* TlCaTeI in R3m: r2SCAN+rVV10 shortest Ca–Te distance 3.12 Å, shortest Ca–I distance 3.21 Å, shortest Tl–Te distance 3.27 Å
* In₂IrRhMg₄ in P6̄m2: r²SCAN shortest Ir–In distance 2.67 Å, shortest Rh–In distance 2.67 Å, shortest Mg–Ir distance 2.71 Å, shortest Mg–Rh distance 2.73 Å
* ThK₅F₉ in Cmc2₁: r²SCAN shortest Th–F distance 2.31 Å, shortest K–F distance 2.58 Å
* InAgPtMg in F4̄3m: r²SCAN shortest Mg–Ag distance 2.83 Å, shortest Mg–Pt distance 2.83 Å, shortest Pt–In distance 2.83 Å
* Mo₂EuTlO₈ in P4/nnc: r²SCAN shortest Mo–O distance 1.77 Å, shortest Eu–O distance 2.42 Å, shortest Tl–O distance 3.02 Å
* IrZnMg₂O₆ in R3: r²SCAN shortest Ir–O distance 1.91 Å, shortest Zn–O distance 1.97 Å, shortest Mg–O distance 2.01 Å
* CrCa₃N₄ in Pbca: r²SCAN shortest Cr–N distance 1.72 Å, shortest Ca–N distance 2.34 Å
* YCrB₂O₆ in R3̄: r2SCAN+U shortest B–O distance 1.38 Å, shortest Cr–O distance 2.00 Å, shortest Y–O distance 2.29 Å
* C₁₆H₁₂N₂S in P1̄: r2SCAN+rVV10 shortest C–H distance 1.08 Å, shortest C–N distance 1.15 Å, d_NN(C–C) 1.38 Å, shortest C–S distance 1.76 Å
* Nb2Pd4Pt in C2/m: r²SCAN shortest Nb–Pt distance 2.72 Å, d_NN(Pd–Pd) 2.73 Å, shortest Nb–Pd distance 2.75 Å
* Ho₂CeK₂S₆ in C2/m: r2SCAN+rVV10 shortest Ce–S distance 2.72 Å, shortest Ho–S distance 2.72 Å, shortest K–S distance 3.19 Å
* K₃FrH₄ in I4/mmm: r2SCAN+rVV10 shortest K–H distance 2.68 Å, shortest Fr–H distance 2.96 Å
* AlAgMgY in F4̄3m: r²SCAN shortest Mg–Ag distance 3.01 Å, shortest Y–Ag distance 3.01 Å, shortest Y–Al distance 3.01 Å
* AuAgF₃ in Pmmn: r²SCAN shortest Au–F distance 2.00 Å, shortest Ag–F distance 2.45 Å
* YBa₂O₃Br in P4/nmm: r²SCAN shortest Y–O distance 2.14 Å, shortest Ba–O distance 2.49 Å, shortest Y–Br distance 3.24 Å
* OsThH₆ in R3̄m: r²SCAN shortest Os–H distance 1.68 Å, shortest Th–H distance 2.50 Å